DFT results

When orthorhombic La₂CuScS₅ (space group Cmc2₁) is calculated with r2SCAN meta-GGA, the field gradient Vzz (Cu) is 4.30 ×10²¹ V/m², the field gradient's asymmetry (Cu) is 0.21, the quadrupole coupling size (Cu) is 22.9 MHz, the highest NQR line (Cu) is 11.5 MHz, the field gradient Vzz (Sc) is -2.80 ×10²¹ V/m² and the field gradient's asymmetry (Sc) is 0.48.

We ran DFT (PBEsol) on tetragonal AgHfSb (space group P4/nmm) and found that its lowest optical phonon at the zone centre (negative if imaginary) is 66.58 cm⁻¹.

When Ta2VSi6 (space group C222) is calculated with PET-OMat-S (machine-learned potential), the formation energy is -0.5 eV/atom.

We ran r2SCAN meta-GGA on monoclinic RbLu(SO₄)₂ (space group P2/c) (for T = 300 K) and found that its median speed (heat carriers along the best direction) is 1.8 km/s and its median lifetime (heat carriers along the best direction) is 4.7 ps.